Computed values

Crystal  Symmetry  Case  Functional  Result
CaPtO3  Cmcm  temperature: 300  Boltzmann equation in PET-MAD, on a structure that the potential relaxed and DFT didn't  mean phonon thermal conductivity κph at room temperature from the Peierls-Boltzmann equation with a learned interatomic potential 28.22 W m-1 K-1; mean phonon thermal conductivity κph at room temperature for isotopically pure material (Boltzmann transport, machine-learned force field) 28.65 W m-1 K-1; average phonon linewidth as a percentage of frequency at room temperature from a BTE calculation with a machine learning potential (MLP) 0.70 %; off-diagonal share of the lattice thermal conductivity at room temperature in an MLIP-based BTE calculation 1.00 %; fractional four-phonon scattering rate Γ4/Γ_tot of heat-carrying phonons at room temperature from the Boltzmann transport equation (BTE) using an ML interatomic potential 5.0 %; κ-weighted median phonon MFP (MLIP, BTE, 300 K) 49.2 nm
Sc5TiIr6  Immm  -  r2SCAN  interband part of Im ε(ω) at a photon energy of 0.5 eV 63; interband part of Im ε(ω) at a photon energy of 0.75 eV 37; interband part of Im ε(ω) at a photon energy of 1 eV 34; interband part of Im ε(ω) at a photon energy of 1.25 eV 34; interband part of Im ε(ω) at a photon energy of 1.5 eV 27; interband part of Im ε(ω) at a photon energy of 2 eV 14